{"formula": "CuMg14AlO16 (copper magnesium aluminum oxide)", "sg": "Pmmm", "xc": "r2SCAN", "rms vibrational amplitude of Cu in the a direction at 298 K [Å]": 0.085, "rms displacement u_rms of Cu along [010] at T = 298 K [Å]": 0.095, "r.m.s. amplitude of thermal vibration of Cu along the c-axis at T = 298 K [Å]": 0.110, "rms vibrational amplitude of Mg in the a direction at 298 K [Å]": 0.063, "rms displacement u_rms of Mg along [010] at T = 298 K [Å]": 0.065, "r.m.s. amplitude of thermal vibration of Mg along the c-axis at T = 298 K [Å]": 0.065}
{"formula": "(C12H14N2)Cl2", "sg": "P-1", "xc": "HSE06", "calculated smallest direct gap [eV]": 3.32, "calculated band gap including spin-orbit coupling [eV]": 3.28}
{"formula": "LaHI2", "sg": "P63/mmc", "xc": "LDA", "electron effective mass m* [m_0]": 1.07}
{"formula": "Rb2InBiI6 (rubidium indium bismuth iodide)", "sg": "R3", "xc": "PET-OMAD-S (machine-learned potential)", "lowest ω_opt(Γ) (< 0 if imaginary) [cm^-1]": 23.22}